r2SCAN+rVV10 gives rhombohedral PdCoO₂(0001) on an α-SnWO₄(010) substrate (remark: this method failed a lab check: work of separation) an ideal work of separation of 1.74 J m⁻².
r2SCAN+rVV10 gives rock-salt cadmium oxide (100) on a cubic aluminum phosphide (100) substrate an ideal work of separation of 2.11 J m⁻², a smallest cross-interface atomic separation of 1.75 angstrom and an interface dipole of -1.30 eV.
r2SCAN+rVV10 predicts that cubic zinc selenide (110) on a hexagonal CaIn₂P₂(10-10) substrate has an ideal work of separation of 0.62 J m⁻², a smallest cross-interface atomic separation of 2.32 angstrom and an interface dipole of 0.96 eV.
r2SCAN+rVV10 gives cubic hafnium oxide (111) on a tetragonal praseodymium oxytelluride (101) substrate an ideal work of separation of 0.458 J m⁻², a smallest cross-interface atomic separation of 2.67 angstrom and an interface dipole of 0.178 eV.